r2SCAN gives rhombohedral Ni₁₇Sr₂ (R3̄m, no. 166) a Sr-site Vzz of 3.07 ×10²¹ V/m², an asymmetry parameter η of the Sr EFG tensor of 0.00, a magnitude of CQ(Sr) of 22.7 MHz and a position of the highest-frequency peak in the strontium NQR spectrum of 3.78 MHz.
r2SCAN predicts that 3R-AlCuO₂ has a copper phonon band centre of 174 cm-1, an aluminum phonon band centre of 432 cm-1 and an oxygen phonon band centre of 537 cm-1.
PET-MAD-S 1.6 (machine-learned potential) predicts that the (100) surface of Li2InSbSe4 (I-4m2) (5.6 Å film) has a γ_surf of 0.15 J m⁻².
Meep, on r2SCAN predicts that orthorhombic AgGe₂P₃ (Imm2, no. 44) has a 365 nm extinction ratio as a wire-grid polarizer of 46.3 dB and a wire-grid polarizer transmittance at 365 nm of 61 %.
r2SCAN+rVV10 with HSE06 band edges gives the point defect v(C) in triclinic C₁₂H₁₂CdCl₂N₂O₂ (P1̄, no. 2) (site 2i at 0.41 0.83 0.52) a charge-state transition level (+/0) referenced to the VBM of 0.28 eV and a charge-state transition level (+/0) under the CBM of 3.37 eV.
r2SCAN predicts that orthorhombic GaAu₆Cr (Fmmm, no. 69) has an unsigned on-site spin magnetic moment (Cr, w/ SOC) of 3.64 μ_B.
r2SCAN+rVV10 gives monoclinic SnScCuTe₃ (P2₁/m, no. 11) a Cu-site Vzz of 1.21 ×10²¹ V/m², an asymmetry parameter η of the Cu EFG tensor of 0.36, a magnitude of CQ(Cu) of 6.41 MHz, a position of the highest-frequency peak in the copper NQR spectrum of 3.27 MHz, a Sc-site Vzz of -1.10 ×10²¹ V/m² and an asymmetry parameter η of the Sc EFG tensor of 0.00.
PBEsol+DMFT at 600 K, paramagnetic gives cubic perovskite CrSrO₃ a DMFT mass enhancement 1/Z of 3.14, a Sommerfeld constant per formula unit calculated within DMFT of 25.2 mJ/(mol K²), a maximum root-mean-square z component of the instantaneous local moment in DMFT of 2.26 μ_B, a maximum persistent local magnetic moment along one axis in the paramagnetic state (DMFT) of 1.66 μ_B and a gap in the paramagnetic DMFT spectral function of 0.0 eV.
r2SCAN predicts that VRh4Pt2 (C2/m) has an interband contribution to ε2 at 0.5 eV of 222, an interband contribution to ε2 at 0.75 eV of 154, an interband contribution to ε2 at 1 eV of 106, an interband contribution to ε2 at 1.25 eV of 78, an interband contribution to ε2 at 1.5 eV of 69 and an interband contribution to ε2 at 2 eV of 38.
r2SCAN predicts that rhombohedral Pt₆Ca₂SiB (R3̄m, no. 166) has a product of resistivity and electron mean free path along the least favourable axis of 26.6 ×10⁻¹⁶ Ω m².
r2SCAN gives monoclinic Ga₃Mo₂Y₄C₃ (C2/c, no. 15) a calculated E_gap of 0.00 eV.
r2SCAN predicts that tetragonal Pt₁₂Mn₃Mg (P4/mmm, no. 123) has a product of resistivity and electron mean free path along the least favourable axis of 11.6 ×10⁻¹⁶ Ω m² and a current spin polarisation P of 5 %.